{"formula": "ScPd₃Zn₂", "sg": "Cmmm", "xc": "r2SCAN", "permittivity at 633 nm (ε1)": 2.3, "permittivity at 633 nm (ε2)": 21}
{"formula": "Ag8Sn3", "sg": "P21/m", "xc": "r2SCAN", "magnetic moment [μB per atom]": 0.00}
{"formula": "La₄GeSe₃", "sg": "I4/mmm", "case": "(101)-oriented surface, terminated by half a plane of LaSe over LaSe and LaGe", "xc": "r2SCAN+rVV10", "work function [eV]": 2.44}
{"formula": "Cr6AlGe", "sg": "Pm-3", "xc": "r2SCAN", "remark": "The state that began with all its spins parallel has lost its moments, and lies 96 meV per spin above this order in r2SCAN, which is far less than parallel spins do in the model. So its spins don't follow the model, and none of these values can be relied on", "mean field temperature [K]": 1880, "Curie Weiss temperature [K]": -4030, "magnon bandwidth [meV]": 530}
{"formula": "BaCoIrP₂", "sg": "I4̄m2", "xc": "r2SCAN", "colour CIELAB (L*)": 67, "colour CIELAB (a*)": 10, "colour CIELAB (b*)": 0.00, "colour CIELAB (C*)": 10}
{"formula": "Sr₄Bi₂O", "sg": "I4mm", "xc": "r2SCAN", "refractive indices for light polarised (across c)": 2.882, "refractive indices for light polarised (along c)": 2.773}
{"formula": "Tl₂PbUSe₄", "sg": "P2/m", "xc": "r2SCAN+rVV10 shifted to the HSE06 gap", "refractive index at long wavelengths": 2.91, "electronic permittivity": 8.45, "refractive index at 589 nm": 3.27, "birefringence at long wavelengths": 0.046, "birefringence at 589 nm": 0.134, "onset of direct absorption at 1 per μm [eV]": 1.98}
{"formula": "Rb₂PtSe₂", "sg": "Immm", "xc": "r2SCAN+rVV10", "volume [Å³ per atom]": 28.7}
{"formula": "LuOH", "sg": "R3̄m", "xc": "HSE06", "elastic Debye temperature [K]": 387.9}
{"formula": "Th₂Fe₁₇", "sg": "R3̄m", "xc": "r2SCAN", "reflectance (450 nm) [%]": 53, "reflectance (550 nm) [%]": 56, "reflectance (633 nm) [%]": 57, "reflectance (650 nm) [%]": 57}
{"formula": "rhodonite (MnSiO3)", "sg": "P-1", "xc": "r2SCAN+U", "magnetic moment [μB per atom]": 0.20}
{"formula": "Sr₂In₃Ge", "sg": "Pmm2", "xc": "r2SCAN", "mean Bader charge (Sr) [e]": 1.39, "mean Bader charge (In) [e]": -0.58, "mean Bader charge (Ge) [e]": -1.06}
{"formula": "K4CdAsP", "sg": "R3m", "xc": "HSE06", "calculated band gap [eV]": 1.34}
{"formula": "Cd₂Se₃S", "sg": "Pm", "xc": "HSE06", "calculated least direct gap [eV]": 1.46}
{"formula": "Cu2CdSnSe2S2", "sg": "C2", "xc": "r2SCAN", "electrons per atom (filled shells, Cu 3d)": 9.8, "band centre from the valence band top (filled shells, Cu 3d) [eV]": -1.82, "electrons per atom (filled shells, Cd 4d)": 10, "band centre from the valence band top (filled shells, Cd 4d) [eV]": -8.96, "electrons per atom (filled shells, Sn 5s)": 1.3, "band centre from the valence band top (filled shells, Sn 5s) [eV]": -8.80}
{"formula": "Zr2NiPd3Al2", "sg": "P3m1", "xc": "r2SCAN", "electrons per atom (filled shells, Zr 4d)": 2.9, "band centre from the Fermi level (filled shells, Zr 4d) [eV]": -2.39, "electrons per atom (filled shells, Ni 3d)": 8.8, "band centre from the Fermi level (filled shells, Ni 3d) [eV]": -1.96, "electrons per atom (filled shells, Pd 4d)": 9.2, "band centre from the Fermi level (filled shells, Pd 4d) [eV]": -3.91}
{"formula": "HfCoSi", "sg": "Pnma", "xc": "r2SCAN", "volume [Å³ per atom]": 14.3}
{"formula": "BaAlSn", "sg": "P6₃/mmc", "xc": "r2SCAN", "plasma frequency [eV]": 2.53, "rms Fermi velocity [×10⁵ m/s]": 3.75, "resistivity times mean free path [×10⁻¹⁶ Ω m²]": 29.7, "lowest plasma frequency [eV]": 2.25, "highest plasma frequency [eV]": 2.67, "resistivity times mean free path along best axis [×10⁻¹⁶ Ω m²]": 26.3}
{"formula": "K₃La₂ScSe₆", "sg": "C2/m", "xc": "HSE06", "calculated band gap [eV]": 2.76}
{"formula": "ScPtIn₂", "sg": "Cmcm", "case": "(001)-oriented surface, 3.8 Å film", "xc": "HSEsol", "work function [eV]": 3.96}
{"formula": "Sr₆Sn₂Ge", "sg": "P6̄2m", "xc": "r2SCAN", "absorption of a small sphere in water (400 to 700 nm) [μm²/μm³]": 19, "absorption of a small sphere in water (700 to 1350 nm) [μm²/μm³]": 2.2}
{"formula": "CoNiCu", "sg": "P3m1", "case": "at 8 GPa", "xc": "PBEsol", "orbital moment of the most magnetic element [μB]": 0.062}
{"formula": "LaYO₃", "sg": "P6̄m2", "xc": "r2SCAN+D3(BJ)", "volume [Å³ per atom]": 20.5}
{"formula": "hexagonal ZnIn₂S₄", "sg": "P3̄m1", "case": "at 300 K", "xc": "r2SCAN+rVV10", "lattice thermal conductivity (a) [W/(m K)]": 5.6, "lattice thermal conductivity (b) [W/(m K)]": 5.6, "lattice thermal conductivity (c) [W/(m K)]": 0.81}